DFT results

DFT (r2SCAN) predicts that In$_{3}$Al$_{3}$N$_{4}$Sb$_{2}$ in P3m1 has a unit cell volume of 218.3 Å³ and a number of formula units Z of 1. DFT (LDA) predicts that Heusler MnNi2Ge in Fm-3m has a unit cell volume of 180.1 Å³ and a number of atoms in the cell of 16. r²SCAN+U+rVV10 predicts that Mo$_{4}$SeF$_{16}$ in P$\bar{1}$ has a unit cell volume (42 atoms) of 600.2 Å³ and a volume per atom of 14.29 Å³. DFT (r2SCAN) predicts that Zr$_{4}$MoZn$_{3}$ in P4/mmm has a unit cell volume (Z = 1) of 148.3 Å³. PET-OMat-S (machine-learned potential) predicts that NbCu4 in I4/m has a unit cell volume (Z = 2) of 132.1 Å³. HISS gives BeSnPSb in Cc a unit cell volume (Z = 4) of 370.9 Å³. DFT (r2SCAN) gives K$_{2}$HfO$_{3}$ in Pnma a unit cell volume of 422.2 Å³, a number of formula units Z of 4 and a volume per atom of 17.59 Å³. r²SCAN+rVV10 gives RbPuSn$_{2}$F$_{8}$ in P2/m a unit cell volume (12 atoms) of 206.0 Å³ and a volume per atom of 17.17 Å³. DFT (LDA) gives diamond-cubic Ge in Fd-3m a unit cell volume of 178.5 Å³ and a number of atoms in the cell of 8. DFT (r2SCAN) predicts that RhPt$_{2}$Sn in P4/mmm has a unit cell volume of 63.37 Å³, a number of atoms in the cell of 4 and a volume per atom of 15.84 Å³. r²SCAN+rVV10 gives SrRh$_{2}$P$_{2}$ in P3$_{2}$21 a unit cell volume of 274.3 Å³, a number of formula units Z of 3 and a volume per atom of 18.28 Å³. rev-vdW-DF2 predicts that ordered Sn$_{0.5}$Ge$_{0.5}$S$_{0.75}$Te$_{0.25}$ in Pm has a unit cell volume of 201.2 Å³, a number of atoms in the cell of 8 and a volume per atom of 25.15 Å³. DFT (r2SCAN) gives GaOsO$_{4}$ in I4$_{1}$md a unit cell volume of 251.0 Å³ and a number of formula units Z of 4. EAM (force field) gives Fe$_{5}$Co$_{4}$Pd in P4/mmm (remark: doubtful: it relaxed to a cell whose proportions differ from the given one's by over 8%) a unit cell volume (Z = 1) of 117.0 Å³. DFT (r2SCAN) gives Ru$_{2}$PtNiSi$_{8}$ in R3m a unit cell volume (hexagonal axes, Z = 3) of 527.6 Å³. DFT (r2SCAN) predicts that SrMg3(P2O7)2 in P21/c has a unit cell volume (44 atoms) of 505.6 Å³. GAM gives ordered Ta$_{0.5}$Nb$_{0.5}$AsP in P1 a unit cell volume of 98.51 Å³ and a number of atoms in the cell of 6. r²SCAN+U predicts that K$_{4}$NaCaNi$_{6}$O$_{12}$ in P1 has a unit cell volume of 341.5 Å³, a number of atoms in the cell of 24 and a volume per atom of 14.23 Å³. DFT (PBE) predicts that LuFeGe in Pnma has a unit cell volume (12 atoms) of 205.8 Å³ and a volume per atom of 17.15 Å³. DFT (r2SCAN) gives BaMgAg$_{4}$In$_{2}$ in R$\bar{3}$m a unit cell volume (hexagonal axes) of 570.0 Å³ and a number of formula units Z of 3. DFT (r2SCAN) gives RDP in P2$_{1}$/c a unit cell volume of 153.8 Å³ and a number of atoms in the cell of 16. r²SCAN+rVV10 predicts that ZnSn$_{3}$Sb$_{2}$ in Pmma has a unit cell volume of 388.2 Å³ and a number of atoms in the cell of 12. DFT (r2SCAN) predicts that Mn$_{2}$ZnC in R3m has a unit cell volume (hexagonal axes) of 136.8 Å³ and a number of formula units Z of 3. DFT (LDA) gives ordered Cd$_{0.8}$Zn$_{0.2}$S$_{0.2}$Te$_{0.8}$ in R3m a unit cell volume (hexagonal axes) of 910.6 Å³ and a number of atoms in the cell of 30.